Calculated properties

| Compound | Space group | Theory | Harmonic phonon heat capacity at 298 K calculated with a machine-learned potential [J/(mol K)] |
|---|---|---|---|
| tetragonal yttrium pyrogermanate (Y2Ge2O7) | P4₃2₁2, #96 | a learned potential, harmonic, at constant volume, without any electrons' part, on a structure that the potential relaxed and DFT didn't | 201 |
| monoclinic InScPt₂Te₅ | C2/m, #12 | PET-MAD, harmonic, at constant volume, on a structure that the potential relaxed and DFT didn't | 217.8 |